When ZnTi2N in #63 is calculated with DFT-r2SCAN, the cell volume V is 201.3 Å³ and the number of atoms in the cell is 16. When LaLi3N2 in #122 is calculated with DFT-r2SCAN, the cell volume V (24 atoms) is 322.3 Å³ and the volume per atom is 13.43 Å³. When Ag2Au3 in #71 is calculated with EAM (force field), the cell volume V (Z = 2) is 168.8 Å³. We ran PBE+D4 on Cd3HgSe4 in Pm and found that its cell volume V (8 atoms) is 234.0 Å³. When ScCo2Si2 in P4/nmm is calculated with DFT-r2SCAN, the cell volume V (10 atoms) is 133.6 Å³. When ZnCu16Gd7O32 in #1 is calculated with r²SCAN+U, the cell volume V is 615.4 Å³ and the number of atoms in the cell is 56. We ran HSE06+D3(BJ) on BiMgSbF8 in #8 and found that its cell volume V is 309.1 Å³ and its number of formula units Z is 2. We ran DFT-HSE06 on Cu2BeSiTe4 in #121 and found that its cell volume V (16 atoms) is 403.4 Å³. When SnHg2ZnTe4 in P3m1 is calculated with DFT-r2SCAN, the cell volume V (8 atoms) is 286.9 Å³. When RuNa2TeO6 in #146 is calculated with DFT-r2SCAN, the cell volume V (hexagonal axes, Z = 3) is 378.6 Å³. We ran DFT-r2SCAN on ScRh3Ga2 in Cmmm and found that its cell volume V (Z = 2) is 172.6 Å³. When Al2InP3 in #44 is calculated with DFT-PBE, the cell volume V is 270.1 Å³ and the number of atoms in the cell is 12. When BiNiAu5 in #123 is calculated with DFT-HSE06, the cell volume V is 135.4 Å³ and the number of atoms in the cell is 7. We ran DFT-r2SCAN on GeC (germanium carbide) in #160 and found that its cell volume V (hexagonal axes) is 2000 Å³ and its number of formula units Z is 84. When SiSe in C2/m is calculated with vdW-DF2, the cell volume V is 227.8 Å³ and the number of atoms in the cell is 8. We ran DFT-PBE on Pb2ZrSnO6 in P4/mmm and found that its cell volume V (10 atoms) is 144.6 Å³.